Computed values

AsCsSe₂ (space group No. 61), As-on-Se antisite defect, site 8c at 0.02 0.63 0.72 | DFT-HSE06 | (1+/0) donor level above the valence band 0.43 eV | (1+/0) donor level below the conduction band 1.57 eV | (0/1-) acceptor level above the valence band 0.90 eV | (0/1-) acceptor level below the conduction band 1.10 eV
Al₇GaO₁₂ (space group No. 148), Ga vacancy | DFT-HSE06 (remark: further charges may be stable) | (1-/2-) double acceptor level above the valence band 1.95 eV | (1-/2-) double acceptor level below the conduction band 5.50 eV | (2-/3-) triple acceptor level above the valence band 2.40 eV | (2-/3-) triple acceptor level below the conduction band 5.05 eV
CuInHfS4 (space group Imma), In on Cu's site | DFT-HSE06 (remark: further charges may be stable) | (2+/1+) double donor level above the valence band 1.26 eV | (2+/1+) double donor level below the conduction band 0.04 eV | (1+/0) donor level above the valence band 1.29 eV | (1+/0) donor level below the conduction band 0.01 eV
PtSeSn (space group No. 29), substitutional N impurity at the Se site | r²SCAN with HSE06 band edges | (0/1-) acceptor level above the valence band 0.39 eV | (0/1-) acceptor level below the conduction band 0.25 eV
wurtzite AlN (space group P63mc), O on N's site | DFT-r2SCAN | (1+/1-) transition level above the valence band 4.61 eV
HfNiSn half-Heusler, interstitial H | DFT-HSE06 | (1+/0) donor level above the valence band 0.45 eV | (1+/0) donor level below the conduction band 0.01 eV
AuO₃Sb (space group No. 12), Au-on-Sb antisite defect | r²SCAN with HSE06 band edges (remark: The perfect crystal gains by a distortion that a defect or a carrier set off in another calculation, so it is probably unstable at 0 K, and these numbers are for the undistorted form) | (0/1-) acceptor level above the valence band 0.46 eV
Sb₂Se₂Te (space group No. 160), substitutional N impurity at the Se site, site 3a at 0 0 0.83 | DFT-HSE06 | (0/1-) acceptor level above the valence band 0.00 eV | (0/1-) acceptor level below the conduction band 0.64 eV
Bi7Ta3O18 (space group P1), interstitial Bi | DFT-HSE06 | (3+/1+) transition level above the valence band 2.49 eV | (3+/1+) transition level below the conduction band 1.17 eV
O₅SiSrTi (space group No. 15), substitutional F impurity at the O site, site 4e at 0 0.06 0.25 | r²SCAN with HSE06 band edges (remark: further charges may be stable; Its formation energy is below zero at every Fermi level, so either the crystal takes up this defect in bulk, or a competing phase that would limit it isn't listed) | (1+/0) donor level above the valence band 3.70 eV | (1+/0) donor level below the conduction band 0.82 eV
luzonite-type As₄Ga₃In, In vacancy | r²SCAN+rVV10 with HSE06 band edges (remark: further charges may be stable) | (1+/1-) transition level above the valence band 0.24 eV | (1+/1-) transition level below the conduction band 0.76 eV | (1-/2-) double acceptor level above the valence band 0.44 eV | (1-/2-) double acceptor level below the conduction band 0.56 eV | (2-/3-) triple acceptor level above the valence band 0.61 eV | (2-/3-) triple acceptor level below the conduction band 0.38 eV
BaO₂Sr (space group No. 166), Ba-on-Sr antisite defect | DD-RSH-CAM | (2+/1+) double donor level above the valence band 0.56 eV | (2+/1+) double donor level below the conduction band 4.82 eV | (1+/0) donor level above the valence band 1.22 eV | (1+/0) donor level below the conduction band 4.16 eV